{"formula": "trigonal Te(10-10) grown on cubic BeS(110)", "xc": "r2SCAN+rVV10 with HSE06 band edges", "valence-band edge of the film above that of the substrate [eV]": 2.66, "conduction-band edge of the film above that of the substrate [eV]": -1.01}
{"formula": "cuprite Cu2O(111) grown on orthorhombic CaH2(001)", "xc": "r2SCAN+rVV10 with HSE06 band edges", "valence-band edge of the film above that of the substrate [eV]": 1.09, "conduction-band edge of the film above that of the substrate [eV]": -1.09}
{"formula": "trigonal HfS2(0001) grown on hexagonal WSe2(0001)", "xc": "r2SCAN+rVV10 with HSE06 band edges", "valence-band edge of the film above that of the substrate [eV]": -1.81, "conduction-band edge of the film above that of the substrate [eV]": -1.38}
{"formula": "orthorhombic Ca2SiO4(010) grown on trigonal SiO2(10-10), lattice match 3", "xc": "r2SCAN+rVV10 with HSE06 band edges", "valence-band edge of the film above that of the substrate [eV]": 1.59, "conduction-band edge of the film above that of the substrate [eV]": -0.347}